PET-MAD-S 1.6 (machine-learned potential) predicts that tetragonal ordered Sn₀.₂₅Si₀.₇₅ (#115) (under uniaxial strain of +3% in the [100] direction) has an E(ε) − E(0) of 6.578 meV per atom and a tension-positive uniaxial stress of 3.091 GPa.
MACE-MPA-0 (machine-learned potential) gives AuAgCl6 (P312) (+3.38% shear strain between [0001] and [1-100]) an E(ε) − E(0) of 0.517 meV per atom and a shear stress σs of 0.198 GPa.
PBEsol gives tetragonal In1 Ru4 Zr5 (#123) (under uniaxial strain of -1.2% in the [100] direction) an E(ε) − E(0) of 2.203 meV per atom and a tension-positive uniaxial stress of -3.113 GPa.
r2SCAN+D4 predicts that K2NiF4-type calcium orthosilicate (under uniaxial strain of +0.8% in the [110] direction) has an E(ε) − E(0) of 0.645 meV per atom and a tension-positive uniaxial stress of 2.441 GPa.